We ran PET-OMat-S (machine-learned potential) on Pb6SSe2Te3 (space group C2/m) and found that its volume of the conventional unit cell (24 atoms) is 771.1 Å³. We ran DFT (LDA) on LaPdGe2Sn (space group I4mm) and found that its volume of the conventional unit cell is 210.0 Å³, its number of atoms in the cell is 10 and its volume per atom is 21.00 Å³. When C12H12Br4CuN2 (space group P-1) is calculated with rVV10, the volume of the conventional unit cell is 378.6 Å³ and the number of atoms in the cell is 31. We ran DFT (PBE) on Mg2CdZn3O6 (space group R3) and found that its volume of the conventional unit cell (hexagonal axes) is 469.7 Å³, its number of atoms in the cell is 36 and its volume per atom is 13.05 Å³. When Ir2Pb (space group Pnma) is calculated with hybrid DFT (HSE06), the volume of the conventional unit cell is 201.6 Å³ and the number of formula units Z is 4. When ScNbP2 (space group P63/mmc) is calculated with DFT (r2SCAN), the volume of the conventional unit cell is 137.3 Å³ and the number of atoms in the cell is 8. When FeGe(BO3)2 (space group P-1) is calculated with r²SCAN+U, the volume of the conventional unit cell is 89.50 Å³, the number of atoms in the cell is 10 and the volume per atom is 8.950 Å³. We ran hybrid DFT (HSE06) on ZrZnAl2 (space group P4/mmm) and found that its volume of the conventional unit cell (4 atoms) is 67.31 Å³ and its volume per atom is 16.83 Å³. When Ni4SiB (space group P-6) is calculated with DFT (r2SCAN), the volume of the conventional unit cell (Z = 3) is 174.6 Å³ and the volume per atom is 9.700 Å³. We ran r²SCAN+rVV10 on BaTeSe2 (space group Pm) and found that its volume of the conventional unit cell is 125.3 Å³, its number of formula units Z is 1 and its volume per atom is 31.33 Å³. We ran rigid-ion Morse (force field) on Gd2Zr2O7 (space group C2/m) and found that its volume of the conventional unit cell is 382.6 Å³, its number of atoms in the cell is 22 and its volume per atom is 17.39 Å³. We ran DFT (PBEsol) on Ba2TiPtO6 (space group Fm-3m) and found that its volume of the conventional unit cell (40 atoms) is 505.2 Å³ and its volume per atom is 12.63 Å³.